DFT results

Fe4OF6 in P-1 / r²SCAN+U / magnetic moment: 0.0 μB per atom
(01-15) Sc4S surface in R-3m, outermost layer Sc, subsurface Sc2S / r2SCAN meta-GGA / mean in-plane tensile surface stress: 0.7 N/m